DFT results

compound; space group; functional; result
Mg3Ni2; R-3; r2SCAN; "rigidity modulus 29.0 GPa; modulus of elasticity 76.1 GPa; ν 0.31; ρ 3.93 g/cc; bulk modulus −V(∂P/∂V) 67.7 GPa; universal anisotropic index 0.53"
tetragonal Ga2MgNb; P4/mmm, tetragonal; r2SCAN; "rigidity modulus 62.7 GPa; modulus of elasticity 158 GPa; ν 0.26; ρ 6.48 g/cc; bulk modulus −V(∂P/∂V) 109 GPa; universal anisotropic index 0.19"
inverse perovskite Ca3NTl; -; r²SCAN+rVV10; "rigidity modulus 39 GPa; modulus of elasticity 95 GPa"
Cr2MoO6; P42/mnm; r²SCAN+U; "rigidity modulus 109 GPa; modulus of elasticity 282 GPa; ν 0.29; ρ 5.29 g/cc; bulk modulus −V(∂P/∂V) 225 GPa; universal anisotropic index 1.9"